[PET-OMat] B2Nb4SSn (P-6m2): isochoric thermal pressure coefficient γV (ML potential, 300 K) = 3.01 MPa/K
[PET-OMAD] Hf2N (P-3m1): isochoric thermal pressure coefficient γV (ML potential, 300 K) = 3.52 MPa/K